Simulation summary

Q: What does r²SCAN+U give for Bi2MgFeO6 in R3?
A: The unit cell volume (hexagonal axes, 30 atoms) is 377.4 Å³.

Q: What does PBEsol give for Pd in I4/mmm?
A: The unit cell volume is 29.32 Å³ and the number of atoms in the cell is 2.

Q: What does PBEsol give for W2TiMoSi4 in Pm?
A: The unit cell volume (Z = 1) is 112.4 Å³ and the volume per atom is 14.05 Å³.

Task: estimate the r2SCAN result for Li5Pd6Ge in Cmmm.
Answer: unit cell volume 314.4 Å³ and number of formula units Z 2

Q: What does PBEsol give for GaLi$_2$ in Cmcm?
A: The unit cell volume (12 atoms) is 179.5 Å³ and the volume per atom is 14.96 Å³.

Task: estimate the r2SCAN result for In2AuSb3 in Imm2.
Answer: unit cell volume (12 atoms) 396.0 Å³

Task: estimate the rVV10 result for Fe$_4$MoV$_5$ in P4/mmm.
Answer: unit cell volume (10 atoms) 126.3 Å³ and volume per atom 12.63 Å³

Q: What does PBEsol give for K$_2$Fr$_2$OBr$_2$ in I4/mmm?
A: The unit cell volume (14 atoms) is 501.6 Å³.

Task: estimate the r²SCAN+rVV10 result for Pd2BrCl3 in P1.
Answer: unit cell volume 143.7 Å³, number of formula units Z 1 and volume per atom 23.95 Å³

Q: What does r2SCAN give for Fe$_3$Li$_2$NaO$_6$ in C2/m?
A: The unit cell volume (Z = 2) is 225.1 Å³.

Q: What does r2SCAN give for Cu$_2$BaTe$_2$ in Pnma?
A: The unit cell volume is 517.2 Å³ and the number of atoms in the cell is 20.

Task: estimate the PET-OMat-S (machine-learned potential) result for Nb4Cr3 in P6/mmm.
Answer: unit cell volume (Z = 1) 109.4 Å³

Task: estimate the PET-MAD-S 1.6 (machine-learned potential) result for CuIr$_2$ in I4/mcm.
Answer: unit cell volume (Z = 4) 163.5 Å³

Q: What does PET-OMat-S (machine-learned potential) give for rutile VO$_2$ (remark: doubtful: it relaxed to a cell whose proportions differ from the given one's by over 8%)?
A: The unit cell volume (Z = 2) is 61.82 Å³.

Q: What does SevenNet-0 (machine-learned potential) give for NaScTe$_2$ in R3m?
A: The unit cell volume (hexagonal axes) is 392.4 Å³ and the number of atoms in the cell is 12.

Task: estimate the PBEsol result for Be$_4$Li$_2$NaKSb$_4$ in C2/m.
Answer: unit cell volume 491.0 Å³, number of formula units Z 2 and volume per atom 20.46 Å³

Q: What does r2SCAN give for Cu$_3$Er$_2$RbS$_5$ in Cmcm?
A: The unit cell volume (44 atoms) is 886.2 Å³ and the volume per atom is 20.14 Å³.

Task: estimate the HSE06 result for Ba3Ca2Si2N6 in C2/c.
Answer: unit cell volume 889.7 Å³, number of formula units Z 4 and volume per atom 17.11 Å³

Task: estimate the HSEsol result for LuCsGeO$_4$ in Pnma.
Answer: unit cell volume (28 atoms) 597.2 Å³

Task: estimate the r²SCAN+D3(BJ) result for BeSe in P4/nmm.
Answer: unit cell volume 73.70 Å³, number of atoms in the cell 4 and volume per atom 18.43 Å³

Task: estimate the vdW-DF3-opt2 result for Ta$_3$S$_2$ in I4/mmm.
Answer: unit cell volume 171.7 Å³ and number of formula units Z 2

Q: What does GAM give for Ni$_2$ZrLa in Amm2?
A: The unit cell volume (8 atoms) is 160.7 Å³.

Task: estimate the TM result for CuCoHfSi$_2$ in I$\bar{4}$m2.
Answer: unit cell volume 133.6 Å³ and number of atoms in the cell 10

Task: estimate the r²SCAN+rVV10 result for As2S5 in Fdd2.
Answer: unit cell volume (Z = 8) 1536 Å³

Task: estimate the HSEsol result for AuK$_2$Br$_3$Cl in Amm2.
Answer: unit cell volume 448.7 Å³ and number of formula units Z 2

Q: What does r2SCAN give for HfFe4Ge2 in Pnnm?
A: The unit cell volume is 196.8 Å³ and the number of formula units Z is 2.

Q: What does HSEsol give for SnPbGa$_{15}$Sb$_{15}$ in Cm?
A: The unit cell volume is 1829 Å³ and the number of atoms in the cell is 64.

Task: estimate the PBEsol result for GaIn$_2$As$_3$ in Imm2.
Answer: unit cell volume 315.6 Å³, number of atoms in the cell 12 and volume per atom 26.30 Å³

Task: estimate the PBEsol result for cubic antiperovskite Ca$_3$SiO.
Answer: unit cell volume 101.4 Å³, number of atoms in the cell 5 and volume per atom 20.28 Å³

Task: estimate the r2SCAN result for Ga$_4$AuPd$_3$Ba$_2$ in P$\bar{4}$m2.
Answer: unit cell volume (10 atoms) 216.8 Å³ and volume per atom 21.68 Å³

Task: estimate the optB86b-vdW result for (NO2)7Sb8(PO2)F48 in Immm.
Answer: unit cell volume 2211 Å³ and number of formula units Z 2

Task: estimate the r2SCAN result for GdRbSeS in P2/m.
Answer: unit cell volume 238.2 Å³ and number of formula units Z 2